Computed values

Sr$_{2}$CeN$_{2}$Cl$_{2}$ in I4/mmm was studied in r2SCAN, where its shortest Ce–N distance equals 2.25 Å, its shortest Sr–N distance equals 2.81 Å and its shortest Ce–Cl distance equals 2.88 Å. Within r2SCAN, Pd$_{2}$PtAu$_{8}$ in C2/m is found to have a shortest Pd–Au distance of 2.83 Å, a d$_{NN}$(Au–Au) of 2.85 Å and a shortest Pt–Au distance of 2.86 Å. Rb$_{3}$CdSn$_{4}$ in Pmmn was studied in r2SCAN, where its shortest Cd–Sn distance equals 2.92 Å, its d$_{NN}$(Sn–Sn) equals 2.96 Å, its shortest Rb–Cd distance equals 3.61 Å and its shortest Rb–Sn distance equals 3.72 Å. Within r2SCAN, Cs$_{5}$Au$_{4}$At in I4/m is found to have a shortest Cs–Au distance of 3.60 Å and a shortest Cs–At distance of 3.74 Å.